With r²SCAN+rVV10, we obtain for Sc2Te3 (scandium sesquitelluride) (Immm, no. 71) (remark: without LO-TO splitting) a top zone-centre optical mode of 243 1/cm.
Calculations on TlAlPAs (Pmm2, no. 25) with DFT-r2SCAN yield a calculated electronic band gap of 0.47 eV.
With PBE0@PBE, we obtain for 6H-carborundum (uniaxial strain ε = +3% along [0001]) a calculated electronic band gap of 3.42 eV. Experiment gives unstrained SiC (α (mainly 6H), P63mc) a band gap of 2.86 eV (298 K).
Calculations on Ti (titanium) (Fm-3m, no. 225) (under 8 GPa pressure) with DFT-r2SCAN yield a resistivity ρ at 300 K of 34.1 μΩ·cm. In the lab, Ti (α, hcp, P63/mmc) at ambient pressure shows a resistivity of 42 μΩ cm (293 K).
Calculations on LiH (Fm-3m) with DFT-PBEsol yield a calculated direct gap Eg,dir of 2.732 eV.
With DFT-PBE, we obtain for Ru3O5F (Pmn21, no. 31) an incompressibility of 228 GPa.
With DFT-PBEsol, we obtain for GaAlN2 (R3m) (-0.8% biaxial strain in the (0001) plane) an ε⊥ (normal to the (0001) plane) of 0.334 %.
With r²SCAN+rVV10, we obtain for Mn2Sb2Te5 (P-3m1) an atomic volume of 31.9 A^3/atom.
With optB86b-vdW, we obtain for ZrCl3 (zirconium(III) chloride) (R-3c, no. 167) a density of 3.00 g/cm3, a ΔE vs. competing phases of 23 meV/atom and a total DOS at the Fermi energy of 0.32 per eV per atom. When ZrCl3 (phase not stated) is measured, the density is 3.05 g/cm³.
Calculations on a two-dimensional structure of NbWS4 (Cm, no. 8) (layer count 1) with PBE+D3(BJ) yield a cleavage energy of 0.61 J m-2.
Calculations on TaNb2O3 (P42/mmc, no. 131) with r²SCAN, from the Fermi surface yield a mean plasma energy ħω_p of 4.99 eV.
Calculations on GeC (germanium carbide) (R-3m, no. 166) (+1.2% biaxial strain parallel to (0001)) with MACE-MPA-0 (machine-learned potential) yield an E_strain of 4.390 meV/atom and a ⟨σ∥⟩ (tension positive) of 4.455 GPa.
Calculations on Y2RuIrGa2 (P21/m) with DFT-PBE yield a calculated electronic band gap of 0.00 eV.
Calculations on AuPd2InSn2 (P-3m1, no. 164) with PET-MAD-S 1.6 (machine-learned potential) yield an atomic volume of 20.0 A^3/atom.
With a learned potential, on a structure that the potential relaxed and DFT didn't, we obtain for LaInGe (Imma, no. 74) a mean atomic volume of the structure optimised with a machine-learned potential and not with DFT of 25.80 A^3/atom, a formation energy from a machine-learning potential on its own relaxed structure without DFT relaxation of -0.654 eV per atom and a machine-learned force field energy above the hull of competing phases (MLFF-optimised geometry, not optimised by DFT) of 82 meV/atom.
Calculations on BiB3O6 (C2) with DFT-HSE06 yield a formation energy per atom of -2.15 eV per atom.